1. In9B (P-1, #2): r²SCAN unit-cell volume (80 atoms) 2003 Å³
2. SrAg2Te2 (C2/c, #15): GGA-PBEsol cell volume (Z = 4) 599.4 Å³
3. Ba4SbAsH2 (Imma): r²SCAN cell volume (32 atoms) 978.4 Å³
4. PbSc2SnO6 (R3, #146): r2SCAN+rVV10 unit-cell volume (hexagonal axes) 387.9 Å³, number of atoms in the cell 30, volume per atom 12.93 Å³
5. MoPd3 (R-3m, #166): SevenNet-l3i5 (machine-learned potential) volume of the conventional unit cell (hexagonal axes, 12 atoms) 185.2 Å³
6. Mg3ZnO4 (C2/c): MACE-MPA-0 (machine-learned potential) conventional cell volume (32 atoms) 312.2 Å³
7. Ba2GeS4 (Pnma, #62): r²SCAN unit-cell volume (Z = 4) 771.1 Å³, volume per atom 27.54 Å³
8. cadmium monoxide (CdO) (Cmc2_1, #36): GGA-PBEsol volume of the unit cell (8 atoms) 130.3 Å³
9. YInI6 (C2, #5): r2SCAN+D3(BJ) unit cell volume (Z = 2) 665.2 Å³, volume per atom 41.57 Å³
10. Zn3Al13 (Amm2, #38): r²SCAN unit cell volume 503.7 Å³, number of formula units Z 2
11. CuGa3As2Se2 (P-4m2): SCAN0 cell volume 175.7 Å³, number of formula units Z 1
12. Ga7As6Bi (I-4m2, #119): r²SCAN unit-cell volume 670.0 Å³, number of atoms in the cell 28